CdHgZnS3 in P3m1 was studied in Stillinger-Weber (force field), where its unit cell volume equals 277.1 Å³, its number of formula units Z equals 2 and its volume per atom equals 23.09 Å³.